1. Ge3TeSe2 (P21/m): HSE06 + SOC undoped carriers of each sign (300 K) 3.7e+15 per cm³, undoped carriers of each sign (600 K) 6.6e+17 per cm³, undoped carriers of each sign (900 K) 5e+18 per cm³
2. Ni3InN (Pm-3m): HSE06 + SOC undoped carriers of each sign (300 K) 2e+21 per cm³, undoped carriers of each sign (600 K) 2.1e+21 per cm³, undoped carriers of each sign (900 K) 2.2e+21 per cm³
3. CuSn2As3 (Cc): r2SCAN + SOC (remark: The undoped crystal's own electrons and holes change the coefficient by 10 μV/K or more up to 10¹⁹ per cm³ at 300 K, up to 10²⁰ at 600 K and up to 10²⁰ at 900 K, and the second set's often at heavier doping and lower temperature too. Those values, of which some even have their sign reversed, hang on the overlap, and on giving electrons and holes the same relaxation time. r2SCAN can close a real gap) undoped carriers of each sign (300 K) 8.5e+18 per cm³, undoped carriers of each sign (600 K) 2.9e+19 per cm³, undoped carriers of each sign (900 K) 6.3e+19 per cm³
4. Y4C3 (I-43d): HSE06 + SOC undoped carriers of each sign (600 K) 7.2e+14 per cm³, undoped carriers of each sign (900 K) 6.3e+16 per cm³
5. BaSrAuP (F-43m): HSE06 + SOC undoped carriers of each sign (600 K) 1.5e+16 per cm³, undoped carriers of each sign (900 K) 5.5e+17 per cm³
6. γ-gallium monoselenide (R3m): r2SCAN + SOC undoped carriers of each sign (900 K) 8.7e+15 per cm³
7. ordered GaSe0.75S0.25 (P63mc): r2SCAN + SOC undoped carriers of each sign (900 K) 6.4e+15 per cm³
8. CaBe2As2 (P-3m1): r2SCAN + SOC (remark: The undoped crystal's own electrons and holes change the coefficient by 10 μV/K or more up to 10¹⁸ per cm³ at 900 K, and the second set's often at heavier doping and lower temperature too. Those values hang on the gap, and on giving electrons and holes the same relaxation time. r2SCAN usually makes a gap too narrow. HSE06 gives these bands a gap of 1.14 eV) undoped carriers of each sign (600 K) 1.4e+16 per cm³, undoped carriers of each sign (900 K) 4.5e+17 per cm³
9. delafossite CuRhO2 (R-3m): r2SCAN + SOC (remark: The undoped crystal's own electrons and holes change the coefficient by 10 μV/K or more up to 10¹⁹ per cm³ at 900 K, and the second set's often at heavier doping and lower temperature too. Those values, of which some even have their sign reversed, hang on the gap, and on giving electrons and holes the same relaxation time. r2SCAN usually makes a gap too narrow. HSE06 gives these bands a gap of 2.26 eV) undoped carriers of each sign (600 K) 3.5e+16 per cm³, undoped carriers of each sign (900 K) 1.5e+18 per cm³
10. ordered Cd0.5Zn0.5Se (Pmn21): HSE06 + SOC undoped carriers of each sign (900 K) 3e+14 per cm³
11. SrLuCuS3 (Cmcm): r2SCAN + SOC undoped carriers of each sign (900 K) 6.9e+15 per cm³
12. BiInSeS2 (P21/m): HSE06 + SOC undoped carriers of each sign (900 K) 5e+16 per cm³